DFT results

According to GGA-PBEsol, intermetallic TiPdZn2 (space group No. 216) has a unit cell volume (16 atoms) of 227.8 Å³. At the r2SCAN+U level, beta-NiUO4 shows a unit cell volume of 290.9 Å³ and a number of formula units Z of 4. According to HSE06 hybrid DFT, InGaPAs (space group P2221) has a unit cell volume of 192.3 Å³ and a number of atoms in the cell of 8. According to r2SCAN+rVV10, the gold indium telluride AuIn5Te8 (space group No. 111) has a unit cell volume of 486.5 Å³ and a number of formula units Z of 1. According to r2SCAN meta-GGA, MgZrPdIn (space group F-43m) has a unit cell volume of 309.1 Å³ and a number of atoms in the cell of 16. According to r2SCAN+D4, LiNbOCl4 (space group C2) has a unit cell volume (Z = 2) of 300.6 Å³. According to r2SCAN meta-GGA, Ga3AlPBi2As (space group Pmm2) has a unit cell volume of 211.1 Å³ and a number of atoms in the cell of 8. At the EAM (force field) level, intermetallic W5Ag2 (space group No. 12) shows a unit cell volume of 233.5 Å³, a number of formula units Z of 2 and a volume per atom of 16.68 Å³. At the r2SCAN+U level, the copper vanadium oxide CuV2O6 (space group No. 2) shows a unit cell volume of 110.5 Å³ and a number of atoms in the cell of 9. According to r2SCAN meta-GGA, ZrTiMn4 (space group C2/m) has a unit cell volume of 370.6 Å³ and a number of formula units Z of 4. According to r2SCAN+U+rVV10, the cesium cobalt chloride Cs2CoCl6 (space group No. 139) has a unit cell volume of 1015 Å³ and a number of formula units Z of 4. At the r2SCAN meta-GGA level, the scandium indium oxide ScInO3 (space group No. 161) shows a unit cell volume (hexagonal axes) of 366.8 Å³ and a number of formula units Z of 6.